Calculated properties

At the PBEsol+D3(BJ) level, Rb₂Ca₂SbBi (P4mm, no. 99) shows a unit-cell volume of 228.7 Å³ and a number of formula units Z of 1.
According to r2SCAN meta-GGA, lithium bismuthate (R-3c, no. 167) has a unit-cell volume (hexagonal axes) of 361.2 Å³ and a number of formula units Z of 6.
At the r2SCAN meta-GGA level, LaCuSi (P4/nmm, no. 129) shows a unit-cell volume (6 atoms) of 126.3 Å³.
At the r2SCAN meta-GGA level, K₂TaAlO₆ (I4/mmm, no. 139) shows a unit-cell volume (20 atoms) of 238.2 Å³.
At the r2SCAN meta-GGA level, MnPt₂Sn (Fm-3m, no. 225) shows a unit-cell volume of 264.7 Å³ and a number of formula units Z of 4.
According to r2SCAN+U, CuVF₈ (C2/m, no. 12) has a unit-cell volume (Z = 4) of 562.8 Å³ and a volume per atom of 14.07 Å³.
At the DFT-LDA level, KAuCdS₂ (P2/c, no. 13) shows a unit-cell volume of 239.2 Å³ and a number of formula units Z of 2.
At the DFT (PBE) level, Cs₂CuF₆ (I4/mmm, no. 139) shows a unit-cell volume (Z = 2) of 383.9 Å³ and a volume per atom of 21.33 Å³.
According to r2SCAN meta-GGA, Cu₂ZnSiTe₃S (Cm, no. 8) has a unit-cell volume (Z = 2) of 386.7 Å³.
At the r2SCAN meta-GGA level, Mg₃RuPd₂InPb₂ (Amm2, no. 38) shows a unit-cell volume (18 atoms) of 348.6 Å³ and a volume per atom of 19.37 Å³.
According to DFT (PBE), bismuth ferrite (R3m, no. 160) has a unit-cell volume (hexagonal axes, Z = 3) of 199.5 Å³.
According to DFT (PBE), ordered CoCuIn₀.₅Al₀.₅ (P-6m2, no. 187) has a unit-cell volume of 81.01 Å³ and a number of atoms in the cell of 6.